First-principles data

Compound & Space group & System & Functional & D(E) averaged from about 0.2 eV below to about 0.2 eV above EF [states/eV per atom] & Strain energy [meV/atom] & Longitudinal stress in uniaxial tension (+) or compression (−) [GPa] \\
\hline
monoclinic Sr3Ga2As4 & No. 12 & uniaxial strain ε = +1% along [010] & r2SCAN meta-GGA & 0.054 & 0.471 & 0.688 \\